r²SCAN+U predicts that the F2 Fe1 O2 Sb1(1 1 $\bar{1}$) surface (No. 15) (terminated by F over Sb) has a tensile surface stress averaged over directions of 0.3 N/m.

r2SCAN predicts that the δ-Ni$_{2}$Al$_{3}$(0001) surface (terminated by Al over Ni) has a tensile surface stress averaged over directions of 2.4 N/m.

r²SCAN+rVV10 gives the (001) surface of NaYbP2S6 (P-1) (ending in S (out of PS) over S and P) a tensile surface stress averaged over directions of 0.0 N/m.

r2SCAN predicts that the F3 Nb2 O3(10$\bar{1}$1) surface (No. 166) (terminated by a half layer of OF$_{2}$ over Nb) has a tensile surface stress averaged over directions of -0.5 N/m.

r²SCAN+rVV10 predicts that the Ba3 Ga2 Sb4(1 0 0) surface (No. 12) (terminated by Sb over Ga) has a tensile surface stress averaged over directions of 0.5 N/m.

r²SCAN+rVV10 predicts that the Se4 Sn3(01$\bar{1}$8) surface (No. 166) (terminated by a half layer of SnSe$_{2}$ over Se) has a tensile surface stress averaged over directions of 0.7 N/m.

r²SCAN+rVV10 gives the C$_{3}$H$_{6}$KO$_{7}$P(0 0 1) surface (No. 19) (terminated by H over a half layer of H, O (out of CO), H, C (out of CO), a half layer of H and CP) a tensile surface stress averaged over directions of 0.2 N/m.

r2SCAN gives the As1 Rh1 V1(1 0 0) surface (No. 62) (terminated by V over Rh) a tensile surface stress averaged over directions of -1.5 N/m.

r2SCAN predicts that the (010) surface of Pr5Ni6In11 (Cmmm) (ending in In over 2 Pr) has a tensile surface stress averaged over directions of 2.1 N/m.

r²SCAN+rVV10 gives the As4 Ge1 Hg2 Si1(1 1 0) surface (No. 82) (terminated by a half layer of HgGe over As) a tensile surface stress averaged over directions of 0.7 N/m.

r2SCAN gives the Bi2 Pt4 Sb2 Ti3(0 0 1) surface (No. 121) (terminated by a half layer of TiBi$_{2}$ over 2 Pt) a tensile surface stress averaged over directions of 0.6 N/m.

r2SCAN gives the Al2 U1(1 0 0) surface (No. 227) (terminated by a half layer of Al over U) a tensile surface stress averaged over directions of 1.5 N/m.

r2SCAN gives the Ni2 Sn1 Tb2(1 1 0) surface (No. 127) (terminated by a half layer of Sn over Tb) a tensile surface stress averaged over directions of 1.0 N/m.

r2SCAN gives the Pd4 Si6 Y5(1 0 0) surface (No. 71) (terminated by Pd4 Si6 Y5 over Pd4 Si6 Y5) a tensile surface stress averaged over directions of 0.8 N/m.

r²SCAN+rVV10 predicts that the Na2 Se2(10$\bar{1}$1) surface (No. 194) (terminated by a half layer of Na over Na and Se) has a tensile surface stress averaged over directions of 0.1 N/m.

r²SCAN+rVV10 gives the (40-1) surface of MnTa2Se6 (C2/m) (ending in Se over Ta) a tensile surface stress averaged over directions of -0.4 N/m.

r2SCAN predicts that the Au2 Ca2 Pb1(1 0 0) surface (No. 127) (terminated by a half layer of Pb over Au) has a tensile surface stress averaged over directions of 1.3 N/m.

r2SCAN predicts that the Al1 Ir1 Pt1 Ti1(0 0 1) surface (No. 119) (terminated by a half layer of TiAl over IrPt) has a tensile surface stress averaged over directions of -0.6 N/m.

r2SCAN predicts that the Cu2 Te3 Ti1(2 0 $\bar{1}$) surface (No. 12) (terminated by Te over Te and Ti) has a tensile surface stress averaged over directions of 0.5 N/m.

r2SCAN predicts that the Hg1 Mg1 S4 Zn2(1 0 2) surface (No. 121) (terminated by Hg1 Mg1 S4 Zn2 over Hg1 Mg1 S4 Zn2) has a tensile surface stress averaged over directions of 0.1 N/m.

r2SCAN gives the (130) surface of Ti3SiN (Cmcm) (ending in Si over Ti) a tensile surface stress averaged over directions of 2.3 N/m.

r2SCAN gives the Cu1 Si4 Zr2(0 0 1) surface (No. 63) (terminated by Cu1 Si4 Zr2 over Cu1 Si4 Zr2) a tensile surface stress averaged over directions of 1.2 N/m.

r2SCAN predicts that the As1 Cr1 Pd5(1 0 1) surface (No. 123) (terminated by a half layer of Pd over Pd and Pd) has a tensile surface stress averaged over directions of 1.1 N/m.

r2SCAN predicts that the Co2 Nb1 Sn1(1 1 0) surface (No. 225) (terminated by Co2 Nb1 Sn1 over Co2 Nb1 Sn1) has a tensile surface stress averaged over directions of 4.0 N/m.